Computed values

## pyrite-type magnesium ditelluride, H interstitial
r²SCAN+rVV10 with HSE06 band edges results
transition level (1-/1+) above E_v: 0.82 eV
transition level (1-/1+) below E_c: 1.00 eV

## ZrPdZn11 in P-1, neutral Zn vacancy (next to 10 Zn), 26 atoms per supercell
PBEsol results
density of states N(E) averaged over approximately E_F ± 0.4 eV: 0.366 states/eV per atom

## Ca4Ni3In16 in P4/mmm
r2SCAN results
Fermi-level density of states: 0.38 per eV per atom

## Sc2Hg3Sb4 in P-43m, +3.6% uniaxial strain along [110]
HSE06 results
calculated VBM–CBM gap: 0.86 eV

## Pnma CaTiO3(010)/I-4 ZnGa2S4(100) junction
r²SCAN+rVV10 with HSE06 band edges results
valence-band offset (CaTiO3 minus ZnGa2S4): 2.12 eV
conduction-band offset (CaTiO3 minus ZnGa2S4): 2.47 eV

## Zr4O7(O2) in P1
HSE06 results
calculated VBM–CBM gap: 5.07 eV

## CrNb in Pm-3m, cell parameters taken from TiNb
mBEEF results
net magnetization: 0.44 μB per atom

## trirutile zinc antimonate, substitutional W impurity at the Sb site
r²SCAN with HSE06 band edges results
remark: further charges may be stable
zero-phonon energy for hole capture at a centre of charge 0: 2.57 eV
Franck–Condon shift for hole capture at charge 0: 0.75 eV
mean phonon energy E_ph for capture of a hole by the 0 charge state: 71 meV
S (Huang–Rhys, lower bound) for h⁺ capture at q = 0: 10.6
classical barrier height E_b for nonradiative h⁺ capture at q = 0: 1.10 eV
photoluminescence peak energy for radiative recombination of a valence-band hole with the defect in charge state 0: 1.82 eV